First-principles data

amorphous Ge₃₆As₂₇P₇Te₃₀ by r2SCAN+rVV10 (remark: a learned potential made the glass) -> S_vib(300 K) 4.87 k_B per atom, zero-point vibrational energy 26.6 meV per atom
Ni7Ir3Si4 (C2/m) by r²SCAN -> convex hull distance ΔE_hull 101 meV per atom, crystal binding energy relative to isolated atoms 5.59 eV atom⁻¹, N(E_F) 0.57 per eV per atom, bare Sommerfeld coefficient 18.9 mJ/(mol K²), ρ_calc 11.26 g/cc, energy of formation including the spin-orbit interaction -0.393 eV atom⁻¹
barium niobium molybdenum oxide Ba₃Nb₂MoO₉ (P3̄m1) by r2SCAN+U -> vib. entropy (50 K) 24 J/(mol K), vib. entropy (100 K) 90 J/(mol K), vib. entropy (200 K) 228 J/(mol K), vib. entropy (298 K) 340 J/(mol K), vib. entropy (600 K) 574 J/(mol K), vib. entropy (1000 K) 759 J/(mol K)
intermetallic Sc₆Co₂In (Immm) by r²SCAN -> convex hull distance ΔE_hull 18 meV per atom, crystal binding energy relative to isolated atoms 4.28 eV atom⁻¹, N(E_F) 0.75 per eV per atom, bare Sommerfeld coefficient 15.84 mJ/(mol K²), ρ_calc 4.56 g/cc
PuRhBi (Pnma) by r²SCAN -> convex hull distance ΔE_hull 0.0 meV per atom, crystal binding energy relative to isolated atoms 4.29 eV atom⁻¹, N(E_F) 0.65 per eV per atom, bare Sommerfeld coefficient 4.62 mJ/(mol K²), ρ_calc 13.25 g/cc, energy of formation including the spin-orbit interaction -0.583 eV atom⁻¹
TiNb2Mo3 (Cmmm), +1.5% biaxial strain in the (010) plane by PBEsol+DMFT -> electronic specific heat coefficient 16.200 mJ/(mol K²)
intermetallic HfZrRhCu (F4̄3m) by r²SCAN -> convex hull distance ΔE_hull 88 meV per atom, crystal binding energy relative to isolated atoms 5.81 eV atom⁻¹, N(E_F) 0.78 per eV per atom, bare Sommerfeld coefficient 7.40 mJ/(mol K²), ρ_calc 10.47 g/cc, energy of formation including the spin-orbit interaction -0.471 eV atom⁻¹
In3Ga4Sn (Pmmn) by r²SCAN -> convex hull distance ΔE_hull 95 meV per atom, crystal binding energy relative to isolated atoms 2.63 eV atom⁻¹, N(E_F) 0.44 per eV per atom, bare Sommerfeld coefficient 8.24 mJ/(mol K²), ρ_calc 6.71 g/cc, energy of formation including the spin-orbit interaction 0.096 eV atom⁻¹
Cr₂GaC (chromium gallium carbide) (P6₃/mmc) by r²SCAN -> heat capacity at constant volume (50 K) 12.8 J/(mol K), heat capacity at constant volume (100 K) 38.8 J/(mol K), heat capacity at constant volume (200 K) 66.8 J/(mol K), heat capacity at constant volume (298 K) 80.0 J/(mol K), heat capacity at constant volume (600 K) 93.6 J/(mol K), heat capacity at constant volume (1000 K) 97.2 J/(mol K)
Ti3Ni2Zn3 (P-62m) by PBEsol+DMFT -> electronic specific heat coefficient 18.608 mJ/(mol K²)
KNa11Al4F24 (R3) by a learned potential, harmonic, on a structure that the potential relaxed and DFT didn't -> upper-to-lower edge frequency ratio of the lowest phonon band gap (machine-learning potential, 1 if no gap) 1.03, ZPE (MLIP) 53.5 meV per atom, vibrational entropy at 298 K by a learned potential 960 J/(mol K)
ZrCu2In (Fm-3m), at 6 GPa by PET-OMAD-S (machine-learned potential) -> lowest zone-centre optic mode frequency (negative when imaginary) 145.6 1/cm, average linear thermal expansion coefficient at 300 K 11.82 ppm/K, mean Gruneisen parameter ⟨γ⟩ (300 K) 2.023, C_p at 300 K 97.24 J/(mol K), 298.15 K entropy 141.92 J/(mol K)